Calculated properties

Formula; Space group; System; Method; Remark; Result
Cl2HTl; P21/m; sheet, thickness 1 layer; SCAN+rVV10; -; cleavage energy Ecl 0.1 J/m²
3R-AgO2Rh; -; O_i center, at the chemical potential limit most favorable to the defect; r2SCAN with HSE06 band edges; -; defect formation enthalpy with the Fermi energy at midgap 2.96 eV
Cu3NbTe3Se; R3m; -; r2SCAN; -; "powder SHG coefficient 27.6 pm/V; d_max for E(2ω) ∥ E(ω) 40.4 pm/V; Miller's ratio 0.057 pm/V"
Ca2H2O3; P-3m1; -; r2SCAN with spin–orbit coupling; -; "valence-band spin splitting 0.00 meV; valence-band linear Rashba/Dresselhaus spin-splitting coefficient 0.00 eV Å; spin splitting ΔCB 0.00 meV; linear spin-splitting coefficient of the conduction band 0.00 eV Å"
LiPbF3; R3m; -; LDA; -; enthalpy of formation -2.7 eV per atom
a-SiSrAlOx (Si:Sr:Al = 52:35:13); -; -; r2SCAN+rVV10; a learned potential made the glass; "harmonic phonon specific heat at 100 K 0.250 kJ/(kg K); harmonic phonon specific heat at 150 K 0.362 kJ/(kg K); harmonic phonon specific heat at 200 K 0.451 kJ/(kg K); harmonic phonon specific heat at 250 K 0.523 kJ/(kg K); harmonic phonon specific heat at 300 K 0.581 kJ/(kg K); harmonic phonon specific heat at 400 K 0.666 kJ/(kg K)"
CsF6NpRb; P-31c; -; r2SCAN; -; absolute local spin moment on Np including SOC 2.45 μB
CaO5PTi; C2/c; -; r2SCAN+U; -; spacing between the uppermost valence band and the next one of like spin 0.00 eV
Ga2Sn3Sr2; C2/m; -; r2SCAN; -; bulk modulus B0 44 GPa
Br9CeCs3Cu2; P-3m1; -; r2SCAN+rVV10; -; V/N 32 Å^3/atom
As4CaGa4La2O2; P-3m1; -; HSE06; -; calculated band gap Eg 1.1 eV
MnOsV2; Fm-3m; -; r2SCAN; -; bulk modulus B0 171 GPa